DFT results

KTlBr4 (Pnna)
functional: r2SCAN+rVV10
formation energy: -1.07 eV/atom